{"formula": "trigonal WNb₃Se₇Te", "sg": "P3m1, #156", "xc": "PBE+D3(BJ)", "unit cell volume [Å³]": 257.2, "number of atoms in the cell": 12}
{"formula": "trigonal Pt₂ZnPb₂", "sg": "P-3m1, #164", "xc": "HSE06", "unit cell volume (5 atoms) [Å³]": 109.2}
{"formula": "monoclinic Nb₄WMo", "sg": "P2/m, #10", "xc": "PBEsol", "volume of the unit cell [Å³]": 100.3, "number of atoms in the cell": 6}
{"formula": "ScB4N5", "sg": "R3m", "xc": "PET-OMat-S (machine-learned potential)", "unit cell volume (hexagonal axes, Z = 3) [Å³]": 219.0, "volume per atom [Å³]": 7.298}
{"formula": "rhombohedral HgSnN₂", "sg": "R3m, #160", "xc": "PBEsol", "unit cell volume (hexagonal axes, Z = 3) [Å³]": 195.0}
{"formula": "monoclinic ZrHfSe₂Te₂", "sg": "P2/m, #10", "xc": "LDA", "cell volume V [Å³]": 154.2, "number of formula units Z": 1}
{"formula": "tetragonal BaGdMo₂N₅", "sg": "P4/mmm, #123", "xc": "r²SCAN", "cell volume (Z = 1) [Å³]": 120.6}
{"formula": "tetragonal VAu₆Ni", "sg": "P4/mmm, #123", "xc": "PBEsol", "volume of the unit cell (8 atoms) [Å³]": 129.6, "volume per atom [Å³]": 16.20}
{"formula": "orthorhombic Sc₂TaN₃O", "sg": "Immm, #71", "xc": "HSE06", "cell volume [Å³]": 175.5, "number of atoms in the cell": 14}
{"formula": "PbMgNiO4", "sg": "Imma", "xc": "r2SCAN+U", "unit cell volume [Å³]": 341.6, "number of atoms in the cell": 28}
{"formula": "stannite Cu₂ZnGeSe₄", "xc": "HSE06", "cell volume V (16 atoms) [Å³]": 353.9, "volume per atom [Å³]": 22.12}
{"formula": "tetragonal Pd₁₂PtSn₃", "sg": "P4/mmm, #123", "xc": "r²SCAN", "volume of the conventional unit cell (Z = 1) [Å³]": 252.0}
{"formula": "GaIn3N4", "sg": "P3m1", "xc": "PBE", "cell volume V [Å³]": 120.2, "number of formula units Z": 1}
{"formula": "β-tridymite SiO₂", "xc": "rigid-ion Morse (force field)", "unit cell volume [Å³]": 204.1, "number of formula units Z": 4}
{"formula": "monoclinic Rb₂AcPaTe₄", "sg": "P2/m, #10", "xc": "r2SCAN+rVV10", "unit cell volume (Z = 1) [Å³]": 324.5}
{"formula": "tetragonal NaHgSbTe₄", "sg": "I-4, #82", "xc": "LDA", "unit cell volume [Å³]": 476.9, "number of atoms in the cell": 14}
{"formula": "monoclinic GdO₂", "sg": "C2/m, #12", "xc": "r²SCAN", "unit cell volume [Å³]": 161.4, "number of atoms in the cell": 12}
{"formula": "tetragonal In₂GeS₄", "sg": "I-4m2, #119", "xc": "PBEsol", "volume of the unit cell [Å³]": 294.3, "number of atoms in the cell": 14}
{"formula": "Na2ZnSiTe4", "sg": "I-4", "xc": "SCAN+rVV10", "cell volume (16 atoms) [Å³]": 509.0}
{"formula": "tetragonal MnNiRhGe", "sg": "I-4m2, #119", "xc": "r²SCAN", "conventional cell volume (Z = 2) [Å³]": 103.5}
{"formula": "Ni3FePt4", "sg": "P4/mmm", "xc": "PBEsol", "unit-cell volume (Z = 1) [Å³]": 103.9}
{"formula": "Mo2CoRh5", "sg": "Amm2", "xc": "MACE-MPA-0 (machine-learned potential)", "conventional cell volume (Z = 2) [Å³]": 223.0}
{"formula": "monoclinic Sb₂S₂Te", "sg": "Cm, #8", "xc": "PBE+D3(BJ)", "unit cell volume (10 atoms) [Å³]": 258.9}
{"formula": "tetragonal Mn₂Fe₅Pt", "sg": "P4mm, #99", "xc": "PET-OMat-S (machine-learned potential)", "unit cell volume (Z = 1) [Å³]": 97.45}
{"formula": "Ag2CS3", "sg": "Cmc21", "xc": "PBE", "volume of the unit cell [Å³]": 490.2, "number of atoms in the cell": 24, "volume per atom [Å³]": 20.43}
{"formula": "tetragonal Fr₂AmCl₆", "sg": "I4/mmm, #139", "xc": "r2SCAN+rVV10", "unit cell volume (Z = 2) [Å³]": 592.0}
{"formula": "monoclinic ZnScAlSnN₄", "sg": "Pm, #6", "xc": "LDA", "volume of the unit cell [Å³]": 100.6, "number of formula units Z": 1}
{"formula": "trigonal Sn₅SiGe₆", "sg": "P3m1, #156", "xc": "PBEsol", "unit-cell volume [Å³]": 327.1, "number of atoms in the cell": 12}
{"formula": "monoclinic Cl₂·H₂O", "sg": "P2/c, #13", "xc": "r2SCAN+D4", "unit-cell volume [Å³]": 154.3, "number of atoms in the cell": 10}
{"formula": "triclinic PdIn₂SiSe₆", "sg": "P-1, #2", "xc": "r2SCAN+rVV10", "unit-cell volume (80 atoms) [Å³]": 2079}
{"formula": "Ca2La2GaBr5", "sg": "C2/m", "xc": "rev-vdW-DF2", "unit cell volume [Å³]": 656.8, "number of atoms in the cell": 20}
{"formula": "cubic Mn₃Al", "sg": "Fm-3m, #225", "xc": "MACE-MPA-0 (machine-learned potential)", "remark": "not the ground state", "cell volume [Å³]": 189.7, "number of atoms in the cell": 16}